Simulation summary

Q: What does DFT-LDA give for monoclinic Mg₂Rh (space group C2/m, #12)?
A: The cell volume is 97.72 Å³ and the number of atoms in the cell is 6.

Q: What does DFT (r2SCAN) give for monoclinic Zr₆MoAg (space group C2/m, #12)?
A: The cell volume V is 338.6 Å³ and the number of atoms in the cell is 16.

Q: What does DFT (r2SCAN) give for tetragonal LiCu (space group P4/mmm, #123)?
A: The unit cell volume (2 atoms) is 25.13 Å³ and the volume per atom is 12.56 Å³.

Q: What does r²SCAN+U+rVV10 give for triclinic PdV₂F₁₂ (space group P1̄, #2)?
A: The unit cell volume (Z = 1) is 186.3 Å³.

Task: estimate the DFT (PBE) result for SnGe2O6 (space group C2).
Answer: cell volume 276.9 Å³ and number of formula units Z 2

Task: estimate the PET-OMat-S (machine-learned potential) result for trigonal Au₃CuInBi (space group P3m1, #156) (remark: doubtful: it relaxed to a cell whose proportions differ from the given one's by over 8%).
Answer: volume of the conventional unit cell 128.9 Å³ and number of formula units Z 1

Task: estimate the DFT (r2SCAN) result for orthorhombic MgAl₂Nb₄O₁₀ (space group Pnnm, #58).
Answer: volume of the conventional unit cell (34 atoms) 375.0 Å³

Q: What does BEEF-vdW give for tetragonal Mo₂Ru (space group I4/mmm, #139)?
A: The conventional cell volume is 92.74 Å³, the number of atoms in the cell is 6 and the volume per atom is 15.46 Å³.

Task: estimate the revPBE+D3(BJ) result for α-bismuth(III) selenide.
Answer: cell volume V (hexagonal axes) 411.3 Å³ and number of formula units Z 3

Task: estimate the PET-MAD-S 1.6 (machine-learned potential) result for trigonal YScCSe (space group P3̄m1, #164).
Answer: unit-cell volume (Z = 2) 146.6 Å³

Task: estimate the DFT (r2SCAN) result for tetragonal Sc₃Ni₂Hg (space group P4/mmm, #123).
Answer: cell volume 104.9 Å³ and number of atoms in the cell 6

Task: estimate the hybrid DFT (HSE06) result for monoclinic Cu₂HgSiTe₃Se (space group Cm, #8).
Answer: cell volume 429.1 Å³, number of formula units Z 2 and volume per atom 26.82 Å³

Task: estimate the optB86b-vdW result for rhombohedral Sn₃TaS₂ (space group R3m, #160).
Answer: unit cell volume (hexagonal axes) 414.7 Å³ and number of atoms in the cell 18

Q: What does DFT (r2SCAN) give for rhombohedral NaLaSe₂ (space group R3̄m, #166)?
A: The volume of the unit cell (hexagonal axes) is 343.1 Å³ and the number of formula units Z is 3.

Task: estimate the r²SCAN+rVV10 result for orthorhombic NbFeNiAs (space group Cmcm, #63).
Answer: unit cell volume 2269 Å³ and number of formula units Z 40

Task: estimate the DFT (PBE) result for tetragonal TiSn₂N₄ (space group I4̄2d, #122).
Answer: unit cell volume 413.7 Å³ and number of formula units Z 4

Q: What does r²SCAN+D4 give for HgHfS2 (space group R-3m)?
A: The cell volume V (hexagonal axes) is 300.4 Å³ and the number of atoms in the cell is 12.

Task: estimate the MACE-MPA-0 (machine-learned potential) result for trigonal SrTaBiO₆ (space group P312, #149).
Answer: unit cell volume (Z = 1) 143.0 Å³

Q: What does DFT (PBEsol) give for chlorargyrite (silver(I) chloride)?
A: The unit cell volume is 161.4 Å³, the number of formula units Z is 4 and the volume per atom is 20.18 Å³.

Task: estimate the OFR2 result for Hf3Ge2 (space group P4/mbm).
Answer: volume of the unit cell 184.2 Å³ and number of atoms in the cell 10

Q: What does PBEsol+D3(BJ) give for tetragonal cadmium indium selenide (space group I4/m, #87)?
A: The cell volume V (Z = 2) is 362.0 Å³ and the volume per atom is 25.85 Å³.

Q: What does r²SCANh give for MoPt2-type VPt₂?
A: The cell volume V is 87.30 Å³, the number of formula units Z is 2 and the volume per atom is 14.55 Å³.

Q: What does DFT (r2SCAN) give for cubic PdRh₂Se₄ (space group Fd3̄m, #227)?
A: The volume of the unit cell (Z = 8) is 1123 Å³.

Task: estimate the PET-MAD-S 1.6 (machine-learned potential) result for tetragonal Hf₂Ge (space group I4/mcm, #140).
Answer: volume of the unit cell 229.4 Å³, number of formula units Z 4 and volume per atom 19.12 Å³